{"formula": "MgO3Zn2", "sg": "Imm2, orthorhombic", "xc": "r2SCAN meta-GGA", "one-dimensional r.m.s. amplitude of vibration of magnesium atoms at 0 K [Å]": 0.050, "one-dimensional r.m.s. amplitude of vibration of zinc atoms at 0 K [Å]": 0.043, "one-dimensional r.m.s. amplitude of vibration of oxygen atoms at 0 K [Å]": 0.054}
{"formula": "Pd3Co/a-ZrO2 gate stack", "xc": "r²SCAN with HSE06 band edges", "remark": "a learned potential made the glass; doubtful", "hole barrier height [eV]": 3.10}